Task: estimate the HSE06 result for BaBeCa7Mn15P16 [P3m1].
Answer: unit cell volume (Z = 1) 818.8 Å³